Calculations on ordered CaAuAs0.25P0.75 (space group Imm2, No. 44) with PBEsol yield an average bond length from P to its 3 closest atoms of 2.447 Å.